At the DFT-HSE06 level, monoclinic MgPbAt₄ (space group #12) shows a calculated smallest direct band-gap energy Eg,dir of 2.82 eV, a calculated fundamental gap including spin–orbit effects of 1.51 eV and a calculated minimum direct band gap with spin-orbit coupling of 1.71 eV. At the r2SCAN with HSE06 band edges level, a native zirconium interstitial in orthorhombic-I ZrO₂ (space group #61) (in the growth that favours it most) (remark: further charges may be stable) shows a midgap formation energy of 1.36 eV. At the HSE06 + SOC level, AlₓGa₁₋ₓN (x = 0.3125)/InₓAl₁₋ₓN (x = 0.0625), coherently strained to (0001)-oriented AlN (remark: this method failed a lab check: barrier for holes) shows a barrier height for holes going from Al₀.₃₁₂₅Ga₀.₆₈₇₅N to In₀.₀₆₂₅Al₀.₉₃₇₅N of 0.424 eV. According to DFT-r2SCAN, monoclinic LaCuMgSe₃ (space group #11) has a vibrational Helmholtz free energy at 50 K of 25 meV per atom, a vibrational Helmholtz free energy at 100 K of 20 meV per atom, a vibrational Helmholtz free energy at 200 K of -2 meV per atom, a vibrational Helmholtz free energy at 298 K of -36 meV per atom, a vibrational Helmholtz free energy at 600 K of -184 meV per atom and a vibrational Helmholtz free energy at 1000 K of -440 meV per atom. At the DFT-r2SCAN level, Rh2Al (space group Cmcm) shows a compression modulus of 226 GPa. According to PET-MAD-S 1.6 (machine-learned potential), Cu3ScAl2O6 (space group C2/m) has a directionally averaged lattice thermal conductivity κL at 300 K of 24.31 W/(m·K) and a Tr(κL)/3 at 300 K with zero isotopic mass variance of 24.56 W/(m·K). At the DFT-r2SCAN level, tetragonal Y₄Sc (space group #139) shows a L* value of 76, a CIELAB a* of -2, a b* coordinate in CIELAB colour space of 3 and a chroma C* of 4. At the DFT-r2SCAN level, tetragonal AuAsO₄ (space group #82) shows a largest linear electro-optic coefficient of 5.78 pm/V, a largest EO figure of merit n³r of 52.8 pm/V and a maximum n³r/ε with ε along the applied field of 9.17 pm/V. At the r2SCAN+rVV10 with HSE06 band edges level, a vacant sulfur site in orthorhombic ordered W₀.₅Mo₀.₅S₂ (space group #35) (site 4e at 0 0.12 0.33) shows a (0/-1) acceptor level above the valence band of 0.91 eV and a (0/-1) acceptor level below the conduction band of 0.63 eV. At the DFT-r2SCAN level, orthorhombic La₈RhAl₂ (space group #71) shows an EFG tensor eigenvalue Vzz for Rh of -13.0 ×10²¹ V/m², an EFG asymmetry parameter η at the Rh site of 0.11, an EFG tensor eigenvalue Vzz for Al of -0.61 ×10²¹ V/m², an EFG asymmetry parameter η at the Al site of 0.19, a magnitude of CQ(Al) of 2.15 MHz and a frequency of the uppermost Al NQR line of 0.642 MHz. At the DFT-r2SCAN level, a-Ta$_{18.5}$Hf$_{11.8}$O$_{69.7}$ (remark: a learned potential made the glass) shows an εs of 16.790. At the DFT-HSE06 level, orthorhombic Cs₂PtPo₂ (space group #71) shows a calculated smallest direct band-gap energy Eg,dir of 1.97 eV, a calculated fundamental gap including spin–orbit effects of 0.69 eV and a calculated minimum direct band gap with spin-orbit coupling of 1.50 eV. In experiments on P4S5 (P21), the density is 2.17 g/cm³ (298 K). At the r2SCAN+rVV10 level, alpha-P₄S₅ shows an energy above the convex hull of 8 meV per atom, a cohesive energy of 3.48 eV per atom and a theoretical density of 2.20 g/cc. At the DFT-r2SCAN level, cubic Y₃InN (space group #221) shows a theoretical density of 5.90 g/cc, an energy above the convex hull of competing phases of -97 meV per atom, a cohesive energy of 5.09 eV per atom and an electronic density of states at the Fermi level N(EF) of 0.40 per eV per atom. At the DFT-r2SCAN level, orthorhombic CaPdGe (space group #44) shows a first-neighbor distance r(Pd–Ge) of 2.56 Å, a first-neighbor distance r(Ca–Ge) of 3.04 Å and a first-neighbor distance r(Ca–Pd) of 3.04 Å. According to DFT-r2SCAN, Zr3Co2Au3 (space group P-62m) has a shear modulus G of 66.6 GPa, a tensile modulus of 174 GPa, a lateral contraction ratio ν of 0.30, a theoretical density of 11.8 g/cc, a bulk modulus of 147 GPa and a universal anisotropy index (5G_V/GR + KV/KR − 6) of 0.05.